Calculated properties

Q: What does r2SCAN+rVV10 give for La$_4$GeSbTe$_2$ (space group P2/m)?
A: The formation energy relative to the convex hull is 5 meV per atom, the cohesive energy (E$_{coh}$) is 5.22 eV per atom, the density of states at the Fermi energy is 0.29 per eV per atom, the Sommerfeld constant without mass enhancement is 5.52 mJ/(mol K²), the volumetric mass density is 6.24 g/cm³ and the ΔH$_f$ (incl. SOC) is -1.621 eV per atom.

Task: estimate the r2SCAN+rVV10 result for Y$_4$RhSe$_2$ (space group Cmcm).
Answer: formation energy relative to the convex hull 52 meV per atom, cohesive energy (E$_{coh}$) 5.49 eV per atom, density of states at the Fermi energy 0.53 per eV per atom, Sommerfeld constant without mass enhancement 8.75 mJ/(mol K²) and volumetric mass density 5.80 g/cm³

Task: estimate the r2SCAN+rVV10 result for Ni$_2$MnTe$_3$ (space group P2$_1$/m).
Answer: formation energy relative to the convex hull 49 meV per atom, cohesive energy (E$_{coh}$) 3.75 eV per atom, density of states at the Fermi energy 0.62 per eV per atom, Sommerfeld constant without mass enhancement 8.76 mJ/(mol K²), volumetric mass density 6.98 g/cm³ and ΔH$_f$ (incl. SOC) -0.274 eV per atom

Q: What does DFT (r2SCAN) give for Ti$_3$Mn$_2$Ir (space group P4/mmm)?
A: The formation energy relative to the convex hull is 25 meV per atom, the cohesive energy (E$_{coh}$) is 5.08 eV per atom, the density of states at the Fermi energy is 0.44 per eV per atom, the Sommerfeld constant without mass enhancement is 6.30 mJ/(mol K²), the volumetric mass density is 9.00 g/cm³ and the ΔH$_f$ (incl. SOC) is -0.472 eV per atom.

Task: estimate the DFT (r2SCAN) result for LaMg4Sn2 (space group P42/mnm).
Answer: formation energy relative to the convex hull 19 meV per atom, cohesive energy (E$_{coh}$) 2.88 eV per atom, density of states at the Fermi energy 0.31 per eV per atom, Sommerfeld constant without mass enhancement 5.11 mJ/(mol K²), volumetric mass density 4.43 g/cm³ and ΔH$_f$ (incl. SOC) -0.415 eV per atom

Q: What does DFT (r2SCAN) give for Mg$_4$MoRh$_5$ (space group P4/mmm)?
A: The formation energy relative to the convex hull is 74 meV per atom, the cohesive energy (E$_{coh}$) is 4.36 eV per atom, the density of states at the Fermi energy is 0.53 per eV per atom, the Sommerfeld constant without mass enhancement is 12.4 mJ/(mol K²) and the volumetric mass density is 8.03 g/cm³.

Q: What does r2SCAN+rVV10 give for Ir$_4$SnBi$_{12}$ (space group Im$\bar{3}$)?
A: The formation energy relative to the convex hull is 57 meV per atom, the cohesive energy (E$_{coh}$) is 3.80 eV per atom, the density of states at the Fermi energy is 0.31 per eV per atom, the Sommerfeld constant without mass enhancement is 12.4 mJ/(mol K²), the volumetric mass density is 12.24 g/cm³ and the ΔH$_f$ (incl. SOC) is 0.051 eV per atom.

Q: What does DFT (r2SCAN) give for CrPd$_3$Au$_2$ (space group Cmmm)?
A: The formation energy relative to the convex hull is 16 meV per atom, the cohesive energy (E$_{coh}$) is 3.92 eV per atom, the density of states at the Fermi energy is 0.64 per eV per atom, the Sommerfeld constant without mass enhancement is 9.06 mJ/(mol K²), the volumetric mass density is 13.53 g/cm³ and the ΔH$_f$ (incl. SOC) is -0.153 eV per atom.

Task: estimate the DFT (r2SCAN) result for Mg$_2$Rh$_3$Si (space group Cmmm).
Answer: formation energy relative to the convex hull 0.0 meV per atom, cohesive energy (E$_{coh}$) 4.84 eV per atom, density of states at the Fermi energy 0.21 per eV per atom, Sommerfeld constant without mass enhancement 2.88 mJ/(mol K²) and volumetric mass density 7.74 g/cm³

Task: estimate the DFT (r2SCAN) result for TaPd$_5$Al$_4$ (space group P4/mmm).
Answer: formation energy relative to the convex hull 61 meV per atom, cohesive energy (E$_{coh}$) 5.04 eV per atom, density of states at the Fermi energy 0.41 per eV per atom, Sommerfeld constant without mass enhancement 9.7 mJ/(mol K²), volumetric mass density 9.37 g/cm³ and ΔH$_f$ (incl. SOC) -0.752 eV per atom

Task: estimate the DFT (r2SCAN) result for TaPd$_{12}$Al$_3$ (space group P4/mmm).
Answer: formation energy relative to the convex hull 22 meV per atom, cohesive energy (E$_{coh}$) 4.85 eV per atom, density of states at the Fermi energy 0.46 per eV per atom, Sommerfeld constant without mass enhancement 17.3 mJ/(mol K²), volumetric mass density 10.86 g/cm³ and ΔH$_f$ (incl. SOC) -0.604 eV per atom

Task: estimate the DFT (r2SCAN) result for FeNi8 (space group I4/mmm).
Answer: formation energy relative to the convex hull 0.0 meV per atom, cohesive energy (E$_{coh}$) 4.71 eV per atom, density of states at the Fermi energy 0.64 per eV per atom, Sommerfeld constant without mass enhancement 13.68 mJ/(mol K²) and volumetric mass density 9.13 g/cm³

Task: estimate the DFT (r2SCAN) result for Sc$_2$C (space group P6$_3$/mmc).
Answer: formation energy relative to the convex hull 46 meV per atom, density of states at the Fermi energy 0.45 per eV per atom, Sommerfeld constant without mass enhancement 3.15 mJ/(mol K²) and volumetric mass density 3.13 g/cm³

Task: estimate the r2SCAN+rVV10 result for U$_2$VSe$_6$ (space group C2/m).
Answer: formation energy relative to the convex hull 91 meV per atom, cohesive energy (E$_{coh}$) 4.91 eV per atom, density of states at the Fermi energy 0.18 per eV per atom, Sommerfeld constant without mass enhancement 3.96 mJ/(mol K²), volumetric mass density 6.66 g/cm³ and ΔH$_f$ (incl. SOC) -1.243 eV per atom

Task: estimate the DFT (r2SCAN) result for Mn$_4$Co$_3$Rh (space group I4/mmm).
Answer: formation energy relative to the convex hull 78 meV per atom, cohesive energy (E$_{coh}$) 4.24 eV per atom, density of states at the Fermi energy 0.66 per eV per atom, Sommerfeld constant without mass enhancement 12.40 mJ/(mol K²) and volumetric mass density 8.56 g/cm³

Q: What does DFT (r2SCAN) give for Co3Ni3Rh2 (space group Pmmn)?
A: The formation energy relative to the convex hull is 2 meV per atom, the cohesive energy (E$_{coh}$) is 4.90 eV per atom, the density of states at the Fermi energy is 0.68 per eV per atom, the Sommerfeld constant without mass enhancement is 12.88 mJ/(mol K²) and the volumetric mass density is 10.01 g/cm³.

Task: estimate the DFT (r2SCAN) result for Mg$_4$ScNb$_3$N$_8$ (space group R$\bar{3}$m).
Answer: formation energy relative to the convex hull 57 meV per atom, cohesive energy (E$_{coh}$) 5.62 eV per atom, density of states at the Fermi energy 0.23 per eV per atom, Sommerfeld constant without mass enhancement 8.6 mJ/(mol K²) and volumetric mass density 5.25 g/cm³

Task: estimate the DFT (r2SCAN) result for LaSc$_5$Al$_3$ (space group P6$_3$/mcm).
Answer: formation energy relative to the convex hull 63 meV per atom, cohesive energy (E$_{coh}$) 4.18 eV per atom, density of states at the Fermi energy 0.99 per eV per atom, Sommerfeld constant without mass enhancement 21.06 mJ/(mol K²) and volumetric mass density 3.62 g/cm³

Task: estimate the DFT (r2SCAN) result for MnPdGe (space group P$\bar{6}$2m).
Answer: formation energy relative to the convex hull 0.0 meV per atom, cohesive energy (E$_{coh}$) 4.14 eV per atom, density of states at the Fermi energy 0.41 per eV per atom, Sommerfeld constant without mass enhancement 2.94 mJ/(mol K²) and volumetric mass density 8.42 g/cm³

Q: What does DFT (r2SCAN) give for Ni$_3$Zn$_3$Ga (space group R$\bar{3}$m)?
A: The formation energy relative to the convex hull is 46 meV per atom, the cohesive energy (E$_{coh}$) is 3.28 eV per atom, the density of states at the Fermi energy is 0.34 per eV per atom, the Sommerfeld constant without mass enhancement is 5.60 mJ/(mol K²) and the volumetric mass density is 8.11 g/cm³.

Task: estimate the DFT (r2SCAN) result for K$_2$TlCuF$_6$ (space group Fm$\bar{3}$m).
Answer: formation energy relative to the convex hull 95 meV per atom, cohesive energy (E$_{coh}$) 3.62 eV per atom, density of states at the Fermi energy 0.04 per eV per atom, Sommerfeld constant without mass enhancement 1.0 mJ/(mol K²), volumetric mass density 4.72 g/cm³ and ΔH$_f$ (incl. SOC) -2.311 eV per atom

Q: What does DFT (r2SCAN) give for LaYPd$_2$ (space group Amm2)?
A: The formation energy relative to the convex hull is 11 meV per atom, the cohesive energy (E$_{coh}$) is 4.93 eV per atom, the density of states at the Fermi energy is 0.62 per eV per atom, the Sommerfeld constant without mass enhancement is 5.84 mJ/(mol K²) and the volumetric mass density is 7.64 g/cm³.

Q: What does DFT (r2SCAN) give for EuIrSn$_2$ (space group Cmcm)?
A: The formation energy relative to the convex hull is 0.0 meV per atom, the cohesive energy (E$_{coh}$) is 4.61 eV per atom, the density of states at the Fermi energy is 0.54 per eV per atom, the Sommerfeld constant without mass enhancement is 5.08 mJ/(mol K²), the volumetric mass density is 10.43 g/cm³ and the ΔH$_f$ (incl. SOC) is -0.653 eV per atom.

Task: estimate the DFT (r2SCAN) result for LaCuGeF (space group P4/nmm).
Answer: formation energy relative to the convex hull 61 meV per atom, cohesive energy (E$_{coh}$) 5.03 eV per atom, density of states at the Fermi energy 0.35 per eV per atom, Sommerfeld constant without mass enhancement 3.32 mJ/(mol K²) and volumetric mass density 6.91 g/cm³

Q: What does DFT (r2SCAN) give for TiPd$_4$Zn$_5$ (space group P4/mmm)?
A: The formation energy relative to the convex hull is 34 meV per atom, the cohesive energy (E$_{coh}$) is 3.35 eV per atom, the density of states at the Fermi energy is 0.39 per eV per atom, the Sommerfeld constant without mass enhancement is 9.1 mJ/(mol K²) and the volumetric mass density is 9.33 g/cm³.

Q: What does DFT (r2SCAN) give for Sr2Au3InGa4 (space group P-4m2)?
A: The formation energy relative to the convex hull is 9 meV per atom, the cohesive energy (E$_{coh}$) is 3.37 eV per atom, the density of states at the Fermi energy is 0.39 per eV per atom, the Sommerfeld constant without mass enhancement is 9.2 mJ/(mol K²), the volumetric mass density is 8.80 g/cm³ and the ΔH$_f$ (incl. SOC) is -0.625 eV per atom.

Q: What does DFT (r2SCAN) give for YZrRu2 (space group P4/mmm)?
A: The formation energy relative to the convex hull is 47 meV per atom, the cohesive energy (E$_{coh}$) is 6.10 eV per atom, the density of states at the Fermi energy is 0.38 per eV per atom, the Sommerfeld constant without mass enhancement is 3.56 mJ/(mol K²) and the volumetric mass density is 8.67 g/cm³.

Task: estimate the DFT (r2SCAN) result for MgCo$_6$As$_4$ (space group P$\bar{6}$m2).
Answer: formation energy relative to the convex hull 67 meV per atom, cohesive energy (E$_{coh}$) 3.96 eV per atom, density of states at the Fermi energy 0.31 per eV per atom, Sommerfeld constant without mass enhancement 8.0 mJ/(mol K²) and volumetric mass density 7.97 g/cm³

Task: estimate the DFT (r2SCAN) result for Ba$_2$BiTeO$_6$ (space group Fm$\bar{3}$m).
Answer: formation energy relative to the convex hull 109 meV per atom, cohesive energy (E$_{coh}$) 4.56 eV per atom, density of states at the Fermi energy 0.17 per eV per atom, Sommerfeld constant without mass enhancement 4.0 mJ/(mol K²), volumetric mass density 7.19 g/cm³ and ΔH$_f$ (incl. SOC) -1.942 eV per atom

Task: estimate the DFT (r2SCAN) result for Zr$_6$ON$_2$ (space group Pnnm).
Answer: formation energy relative to the convex hull 35 meV per atom, cohesive energy (E$_{coh}$) 6.72 eV per atom, density of states at the Fermi energy 0.70 per eV per atom, Sommerfeld constant without mass enhancement 14.85 mJ/(mol K²) and volumetric mass density 6.77 g/cm³

Task: estimate the DFT (r2SCAN) result for ZrCoNiAl (space group F$\bar{4}$3m).
Answer: formation energy relative to the convex hull 1 meV per atom, cohesive energy (E$_{coh}$) 5.24 eV per atom, density of states at the Fermi energy 0.18 per eV per atom, Sommerfeld constant without mass enhancement 1.68 mJ/(mol K²) and volumetric mass density 6.89 g/cm³

Q: What does r2SCAN+rVV10 give for Fr$_3$Cu$_2$Cl$_8$ (space group C2/m)?
A: The formation energy relative to the convex hull is 58 meV per atom, the density of states at the Fermi energy is 0.22 per eV per atom, the Sommerfeld constant without mass enhancement is 6.8 mJ/(mol K²), the volumetric mass density is 4.37 g/cm³ and the ΔH$_f$ (incl. SOC) is -1.434 eV per atom.